Simulation summary

Ru<sub>4</sub>Al<sub>3</sub>B<sub>2</sub> (#123)
functional: r²SCAN
λ<sub>e</sub>-ph: 0.30
proportion of the total e-ph coupling strength λ carried by the three lowest-lying branches: 12 %
superconducting transition temperature: 0.00 K
superconducting Tc from anisotropic theory: 1.6 K
electronic specific heat coefficient γ including electron-phonon enhancement: 6.8 mJ/(K² mol of formula units)
spin-summed density of states at the Fermi energy: 0.24 per eV per atom

BaPdPtSb2 (I4/mmm)
functional: r²SCAN
λ<sub>e</sub>-ph: 0.44
proportion of the total e-ph coupling strength λ carried by the three lowest-lying branches: 23 %
superconducting transition temperature: 0.35 K
superconducting Tc from anisotropic theory: 0.40 K
superconducting transition temperature from the McMillan formula: 0.41 K
Allen-Dynes superconducting critical temperature: 0.41 K

Ti4CN3 (Pm-3m)
functional: r²SCAN
λ<sub>e</sub>-ph: 0.58
proportion of the total e-ph coupling strength λ carried by the three lowest-lying branches: 34 %
superconducting transition temperature: 5.4 K
superconducting Tc from anisotropic theory: 6.2 K
superconducting transition temperature from the McMillan formula: 6.1 K
Allen-Dynes superconducting critical temperature: 6.3 K

zirconium monoboride (#166)
functional: r²SCAN
λ<sub>e</sub>-ph: 0.21
proportion of the total e-ph coupling strength λ carried by the three lowest-lying branches: 50 %
superconducting transition temperature: 0.00 K
superconducting Tc from anisotropic theory: 0.00 K
electronic specific heat coefficient γ including electron-phonon enhancement: 1.7 mJ/(K² mol of formula units)
spin-summed density of states at the Fermi energy: 0.30 per eV per atom
experimental value: ZrB (face-centred cubic, Fm-3m): superconducting temperature 3.3 K

Y<sub>2</sub>RuIrIn (#44)
functional: r²SCAN
λ<sub>e</sub>-ph: 0.45
proportion of the total e-ph coupling strength λ carried by the three lowest-lying branches: 27 %
superconducting transition temperature: 0.53 K
superconducting Tc from anisotropic theory: 0.84 K
superconducting transition temperature from the McMillan formula: 0.61 K
Allen-Dynes superconducting critical temperature: 0.62 K

CaAu<sub>5</sub> (#216)
functional: r²SCAN
λ<sub>e</sub>-ph: 0.53
proportion of the total e-ph coupling strength λ carried by the three lowest-lying branches: 39 %
superconducting transition temperature: 0.45 K
superconducting Tc from anisotropic theory: 0.50 K
superconducting transition temperature from the McMillan formula: 0.51 K
Allen-Dynes superconducting critical temperature: 0.52 K
experimental value: superconducting temperature 0.38 K (AuBe5 type)

Ni<sub>3</sub>Sn<sub>4</sub> (#166)
functional: PBEsol + SOC
λ<sub>e</sub>-ph: 0.23
proportion of the total e-ph coupling strength λ carried by the three lowest-lying branches: 23 %
superconducting transition temperature: 0.00 K
superconducting Tc from anisotropic theory: 0.00 K
electronic specific heat coefficient γ including electron-phonon enhancement: 7.4 mJ/(K² mol of formula units)
spin-summed density of states at the Fermi energy: 0.36 per eV per atom

ZrNiAl-type LaPtSn
functional: PBEsol + SOC
λ<sub>e</sub>-ph: 0.17
proportion of the total e-ph coupling strength λ carried by the three lowest-lying branches: 25 %
superconducting transition temperature: 0.00 K
superconducting Tc from anisotropic theory: 0.00 K
electronic specific heat coefficient γ including electron-phonon enhancement: 2.2 mJ/(K² mol of formula units)
spin-summed density of states at the Fermi energy: 0.27 per eV per atom

D03 Ta<sub>3</sub>W
functional: r²SCAN
λ<sub>e</sub>-ph: 0.65
proportion of the total e-ph coupling strength λ carried by the three lowest-lying branches: 36 %
superconducting transition temperature: 3.1 K
superconducting Tc from anisotropic theory: 3.3 K
superconducting transition temperature from the McMillan formula: 3.4 K
Allen-Dynes superconducting critical temperature: 3.5 K

Y<sub>6</sub>ScSe<sub>8</sub> (#225)
functional: r²SCAN
λ<sub>e</sub>-ph: 0.42
proportion of the total e-ph coupling strength λ carried by the three lowest-lying branches: 5 %
superconducting transition temperature: 0.38 K
superconducting Tc from anisotropic theory: 0.58 K
superconducting transition temperature from the McMillan formula: 0.42 K
Allen-Dynes superconducting critical temperature: 0.43 K